First-principles data

At the r2SCAN level, Ir6TaHf (P4/mmm, No. 123) shows an electron occupation of the 5d subshell per hafnium atom of 3.1, a normalized first moment of the occupied Hf 5d projected density of states about EF of -3.45 eV, an electron occupation of the 5d subshell per tantalum atom of 3.9, a normalized first moment of the occupied Ta 5d projected density of states about EF of -3.64 eV, an electron occupation of the 5d subshell per iridium atom of 7.9 and a normalized first moment of the occupied Ir 5d projected density of states about EF of -3.30 eV.

At the r2SCAN level, PdY2S (Cmcm, No. 63) shows an electron occupation of the 4d subshell per yttrium atom of 2.0, a normalized first moment of the occupied Y 4d projected density of states about EF of -2.83 eV, an electron occupation of the 4d subshell per palladium atom of 9.3, a normalized first moment of the occupied Pd 4d projected density of states about EF of -3.36 eV, an electron occupation of the 3p subshell per sulfur atom of 4.7 and a normalized first moment of the occupied S 3p projected density of states about EF of -5.23 eV.

According to r²SCAN+U, Sn2CoBa3O9 (P-3m1, No. 164) has an electron occupation of the 5p subshell per barium atom of 5.9, a Ba 5p-band center vs. VBM (occupied states) of -10.26 eV, an electron occupation of the 3d subshell per cobalt atom of 6.6, a Co 3d-band center vs. VBM (occupied states) of -5.80 eV, an electron occupation of the 5s subshell per tin atom of 0.6 and a Sn 5s-band center vs. VBM (occupied states) of -6.78 eV.

According to r2SCAN, Pd4TiZrHfAs4 (Pm, No. 6) has an electron occupation of the 5d subshell per hafnium atom of 3.1, a normalized first moment of the occupied Hf 5d projected density of states about EF of -3.17 eV, an electron occupation of the 4d subshell per zirconium atom of 3.0, a normalized first moment of the occupied Zr 4d projected density of states about EF of -3.02 eV, an electron occupation of the 3d subshell per titanium atom of 2.9 and a normalized first moment of the occupied Ti 3d projected density of states about EF of -2.19 eV.

According to r2SCAN, Ga4Zn3CuBa2 (P-4m2, No. 115) has an electron occupation of the 5p subshell per barium atom of 6.0, a normalized first moment of the occupied Ba 5p projected density of states about EF of -13.30 eV, an electron occupation of the 3d subshell per copper atom of 9.7, a normalized first moment of the occupied Cu 3d projected density of states about EF of -2.95 eV, an electron occupation of the 3d subshell per zinc atom of 10 and a normalized first moment of the occupied Zn 3d projected density of states about EF of -7.34 eV.

According to r2SCAN, Zn5Ag7La (Imm2, No. 44) has an electron occupation of the 3d subshell per zinc atom of 10 and a normalized first moment of the occupied Zn 3d projected density of states about EF of -7.64 eV.

At the r²SCAN+rVV10 level, IrKP (P4/nmm, No. 129) shows an electron occupation of the 3p subshell per potassium atom of 6.0, a normalized first moment of the occupied K 3p projected density of states about EF of -15.59 eV, an electron occupation of the 5d subshell per iridium atom of 7.8, a normalized first moment of the occupied Ir 5d projected density of states about EF of -4.21 eV, an electron occupation of the 3p subshell per phosphorus atom of 3.7 and a normalized first moment of the occupied P 3p projected density of states about EF of -5.09 eV.

According to r2SCAN, Sm4Na5Si4O16F (I-4, No. 82) has an electron occupation of the 5d subshell per samarium atom of 1.2, a Sm 5d-band center vs. VBM (occupied states) of -2.65 eV, an electron occupation of the 3p subshell per silicon atom of 0.9, a Si 3p-band center vs. VBM (occupied states) of -3.49 eV, an electron occupation of the 2p subshell per oxygen atom of 5.1 and an O 2p-band center vs. VBM (occupied states) of -1.89 eV.

According to r2SCAN, Al3AuHf2 (Fmmm, No. 69) has an electron occupation of the 5d subshell per hafnium atom of 3.2, a normalized first moment of the occupied Hf 5d projected density of states about EF of -2.47 eV, an electron occupation of the 5d subshell per gold atom of 9.5, a normalized first moment of the occupied Au 5d projected density of states about EF of -5.87 eV, an electron occupation of the 3p subshell per aluminum atom of 2.3 and a normalized first moment of the occupied Al 3p projected density of states about EF of -3.66 eV.

At the r2SCAN level, InTi3N (Cmmm, No. 65) shows an electron occupation of the 2p subshell per nitrogen atom of 4.1 and a normalized first moment of the occupied N 2p projected density of states about EF of -5.53 eV.

At the r2SCAN level, YW2Si2C (P4/mmm) shows an electron occupation of the 4d subshell per yttrium atom of 2.1, a normalized first moment of the occupied Y 4d projected density of states about EF of -3.41 eV, an electron occupation of the 5d subshell per tungsten atom of 5.0, a normalized first moment of the occupied W 5d projected density of states about EF of -3.53 eV, an electron occupation of the 3p subshell per silicon atom of 2.9 and a normalized first moment of the occupied Si 3p projected density of states about EF of -4.12 eV.

At the r2SCAN level, La3Pt2Cu2Si4 (Immm) shows an electron occupation of the 5d subshell per lanthanum atom of 2.2, a normalized first moment of the occupied La 5d projected density of states about EF of -2.40 eV, an electron occupation of the 4f subshell per lanthanum atom of 0.2, a normalized first moment of the occupied La 4f projected density of states about EF of -2.03 eV, an electron occupation of the 5d subshell per platinum atom of 8.9 and a normalized first moment of the occupied Pt 5d projected density of states about EF of -4.12 eV.